Calculated properties

C14H15ClN2O2S (P-1) was studied in r2SCAN+rVV10, where its ΔE(VB1–VB2) equals 0.07 eV. C3H8S2 (P21/c) was studied in r2SCAN+rVV10, where its ΔE(VB1–VB2) equals 0.00 eV. CaLa2PdO6 (P21/c) was studied in r²SCAN, where its ΔE(VB1–VB2) equals 0.00 eV. CsIn(CO3)2 (R-3) was studied in r²SCAN, where its ΔE(VB1–VB2) equals 0.01 eV. Within r²SCAN, Li2Mg3H8 (Cmce) is found to have a ΔE(VB1–VB2) of 0.07 eV. Ag2CaF8 (C2/c) was studied in r²SCAN, where its ΔE(VB1–VB2) equals 0.00 eV. Within r²SCAN, F2K5O4Sb (Amm2) is found to have a ΔE(VB1–VB2) of 0.00 eV. Within r²SCAN, MgGa2S4 (I-42m) is found to have a ΔE(VB1–VB2) of 0.00 eV. BaMgS4Si (P21/m) was studied in r²SCAN, where its ΔE(VB1–VB2) equals 0.72 eV. Within r²SCAN, Al2H6O7Rb2 (Aea2) is found to have a ΔE(VB1–VB2) of 0.00 eV. Within r2SCAN+rVV10, Bi2ZnTiO6 (Cm) is found to have a ΔE(VB1–VB2) of 1.42 eV. Within r2SCAN+rVV10, C5H8N2O4S (P21/c) is found to have a ΔE(VB1–VB2) of 0.00 eV.